Computed values

We ran r²SCAN+rVV10 on BiGeO4 [I41/a] and found that its unit-cell volume (Z = 4) is 283.7 Å³ and its volume per atom is 11.82 Å³.